First-principles data

tetragonal Cu2CrS4 (space group P-42m) by r2SCAN+rVV10 → specific heat at constant volume at 298 K 0.493 J/g·K